DFT results

Crystal  Symmetry  System  Method  Phonon thermal conductivity in the c direction at 300 K from the BTE with r2SCAN+U force constants [W/(m K)]
NaCuO2  C2/m  temperature: 300  r2SCAN+U  7.48